Cu2SnCl6, sheet
functional: GGA-PBEsol
electron affinity: 5.2 eV

AuAlS2 in P63/mmc, (10-11) surface plane, half a layer of Al termination above S, from the bulk band edges
functional: HSE06
surface electron affinity: 3.9 eV

Cs2Cr(SO4)2·6H2O in P21/c, (10-2) surface plane, 2 H termination above O, from the bulk band edges
functional: HSE06
surface electron affinity: 0.3 eV

Cu2HgSiTe2Se2 in Fmm2, (010) surface, ending in half a plane of Cu over Te, from the bulk band edges
functional: r2SCAN+rVV10
surface electron affinity: 5.1 eV

ordered Mg0.4Cd0.6Se in I-4m2, (001) surface plane, half a layer of Cd termination above Se, Mg, Se, Cd, Se and Mg, from the bulk band edges
functional: HSE06
surface electron affinity: 4.0 eV

ordered Cd0.5Zn0.5Se in P-4m2, (100) surface plane, ZnSe termination above CdSe, from the bulk band edges
functional: HSE06
surface electron affinity: 4.4 eV

β-BaZn2P2, (001) surface plane, half a layer of Ba termination above P, from the bulk band edges
functional: r²SCAN
remark: The ionisation energy lies outside the usual range, so it may be wrong
surface electron affinity: 1.0 eV

IrPS3Se in C2/m, sheet, 2-layer slab
functional: TASK
surface electron affinity: 3.9 eV